Computed values

Compound & Symmetry & Method & Formation energy [eV per atom] \\
\hline
Y4MoAl3 & I4/mmm & PET-OMat-S (machine-learned potential) & -0.21 \\